First-principles data

With r2SCAN+rVV10, we obtain for InZrS$_{2}$ (#156) a volume of 23.8 Å³ per atom.

Calculations on KInCl$_{2}$ (#123) with r2SCAN+rVV10 yield a volume of 30.9 Å³ per atom.

Calculations on YAl$_{2}$BP$_{4}$ (#44) with DFT (PBEsol) yield a volume of 19.7 Å³ per atom.

With DFT (PBEsol), we obtain for MgGa2SSe3 (P1) (+2% uniaxial strain along [001]) a volume of 24.5 Å³ per atom.

With r2SCAN meta-GGA, we obtain for AuZnGa (#216) a volume of 18.4 Å³ per atom.

Calculations on ZrSn (#123) with DFT-LDA yield a volume of 21.1 Å³ per atom.

With PET-OMat-S (machine-learned potential), we obtain for WAs2 (P6422) a volume of 16.5 Å³ per atom.

Calculations on Cs2Zr(PO4)2 (P-3m1) with r2SCAN meta-GGA yield a volume of 18.8 Å³ per atom.